Calculated properties

Within r2SCAN+rVV10, InSI in P2_1/c, #14 is found to have a volume of the unit cell (12 atoms) of 383.4 Å³.

Mg4CI4 in I4/mmm, #139 was studied in SevenNet-l3i5 (machine-learned potential) (remark: doubtful: it relaxed to a cell whose proportions differ from the given one's by over 8%), where its unit cell volume (Z = 2) equals 437.6 Å³.

Within DFT-r2SCAN, RuIrNi2Al4 in Pmm2 is found to have a unit cell volume of 100.8 Å³, a number of formula units Z of 1 and a volume per atom of 12.61 Å³.

Within DFT-r2SCAN, Li2SnF4 in C2/m, #12 is found to have a volume of the conventional unit cell of 173.5 Å³, a number of formula units Z of 2 and a volume per atom of 12.39 Å³.